Calculated properties

Crystal	Symmetry	Method	Result
Heusler TiNi2Ga	Fm-3m, no. 225	N12	volume of the unit cell 197.0 Å³; number of formula units Z 4
MgCd4SeS4	I-4, no. 82	vdW-DF3-opt2	volume of the unit cell 510.2 Å³; number of formula units Z 2
Cd6SeS5	P-62m, no. 189	PET-OMat-S+D3(BJ) (machine-learned potential)	volume of the unit cell 249.5 Å³; number of atoms in the cell 12
Cs2TeO3	P63cm	r2SCANh	volume of the unit cell (Z = 2) 296.8 Å³